Simulation summary

## RbMnGeBr5 [C2/c]
r2SCAN+U+rVV10 shifted to the HSE06 gap results
energy at which direct absorption first reaches 1 per micrometre: 3.33 eV
calculated E_onset − Eg: 0.16 eV
energy at which direct absorption first reaches 10 per micrometre: 3.34 eV
direct contribution to the absorption coefficient at 589 nm: 0.00 per μm
photovoltaic efficiency limit of a 0.5 μm film from direct optical transitions: 2.0 %